r2SCAN, harmonic, at constant volume gives Ra5Nb4O15 [P-3m1] a CV(298 K) from r2SCAN harmonic phonons of 487 J/(mol K).
PBEsol+DMFT gives a (010)-oriented surface of HfCo6Ga5 [Cmmm] (12.2 Å film) a Sommerfeld coefficient γ of 39.06 mJ/(mol K²).
PBEsol+DMFT gives Pb2NbTaO6 [P4/mmm] (at 4 GPa) a Sommerfeld coefficient γ of 12.55 mJ/(mol K²).
DFT-r2SCAN predicts that YCo2Al10 [Cmcm] has an E above hull of 2 meV/atom, a cohesive energy of 4.18 eV atom⁻¹, an electronic density of states at the Fermi level N(EF) of 0.32 per eV per atom, a bare linear specific-heat coefficient γb of 9.9 mJ/(mol K²) and a density of 4.00 g/cm^3.
DFT-r2SCAN predicts that W [Pm-3n] has a frequency of the lowest Γ-point optical mode (negative values denote imaginary frequencies) of 99.48 cm^-1, an average linear CTE at 300 K of 4.256 ppm/K, a mean Gruneisen parameter ⟨γ⟩ (300 K) of 1.649, a Cp at 300 K of 24.13 J/(mol K) and a standard entropy at 298.15 K of 33.69 J/(mol K). Measurements on W (Im-3m) find a Grüneisen parameter of 1.55. Measurements on W (Na type (bcc), Im-3m) find a standard entropy of 7.8 cal/(mol K) (298 K). Measurements on W (bcc, Im-3m) find a heat capacity of 24.6 J/(mol K) (293 K). Measurements on W (phase not stated) find a linear thermal expansion coefficient of 4.5 10⁻⁶/K (298 K, along fiber axis).
r2SCAN+rVV10 gives MnCr2GeTe6 [R3] an E above hull of 92 meV/atom, a cohesive energy of 3.30 eV atom⁻¹, an electronic density of states at the Fermi level N(EF) of 0.29 per eV per atom, a bare linear specific-heat coefficient γb of 6.9 mJ/(mol K²), a density of 6.31 g/cm^3 and a DFT+SOC formation energy of -0.290 eV atom⁻¹.
r2SCAN+rVV10 gives RbAuCl4 [C2/c] a vibrational entropy at 50 K of 50.4 J/(mol K), a vibrational entropy at 100 K of 108.6 J/(mol K), a vibrational entropy at 200 K of 190.8 J/(mol K), a vibrational entropy at 298 K of 244.8 J/(mol K), a vibrational entropy at 600 K of 346.2 J/(mol K) and a vibrational entropy at 1000 K of 421.8 J/(mol K).
r2SCAN, harmonic gives SnGe2O6 [P-31m] a r2SCAN ratio of the top to the bottom of the first phonon gap (1 if gapless) of 1.02, a vibrational zero-point energy at the r²SCAN level of 80.5 meV/atom and a vib. entropy (298 K, r2SCAN) of 129.6 J/(mol K).
DFT-r2SCAN gives Co5RhGa6 [Cmmm] an E above hull of 10 meV/atom, a cohesive energy of 4.11 eV atom⁻¹, an electronic density of states at the Fermi level N(EF) of 0.28 per eV per atom, a bare linear specific-heat coefficient γb of 7.9 mJ/(mol K²) and a density of 9.39 g/cm^3.
a learned potential, harmonic, on a structure that the potential relaxed and DFT didn't gives Y2GaPb5 [P4/mmm] (element: Y) an ω_upper/ω_lower of the lowest phonon gap (MLIP, 1 if none) of 1, an EZP (ML potential) of 14.1 meV/atom, a harmonic lattice entropy at 298 K from ML force field phonons of 420.0 J/(mol K), an average vibrational frequency of Y from a machine-learning potential of 89 cm^-1 and an rms displacement of Y along one axis at 298 K from a machine-learned potential of 0.152 Å.
r2SCAN, harmonic, at constant volume gives Ca2AsI [R-3m] (element: Ca) a CV(298 K) from r2SCAN harmonic phonons of 96.0 J/(mol K).
PBEsol+DMFT predicts that Nb2S2SeTe [Pm] has a Sommerfeld coefficient γ of 12.678 mJ/(mol K²).